Calculated properties

FeNbO4 [P21/c] by r2SCAN+U → minimum optical vibrational frequency -67 1/cm